Formula & Space group & Functional & Result \\
\hline
NH4FeMo2O8 & Pnma, no. 62 & r2SCAN+U & E_above_hull 44 meV atom⁻¹; calculated density 3.56 g/cc \\
RaCu3O4 & Cmmm & r2SCAN+U & E_above_hull 0.0 meV atom⁻¹; calculated density 6.30 g/cc; SOC-corrected formation energy -1.307 eV/atom \\
CsNpVBr6 & P312 & r2SCAN+U & E_above_hull 50 meV atom⁻¹; calculated density 4.06 g/cc \\
FrNaPbF6 & P312, no. 149 & r2SCAN & E_above_hull 23 meV atom⁻¹; calculated density 4.74 g/cc; SOC-corrected formation energy -2.543 eV/atom \\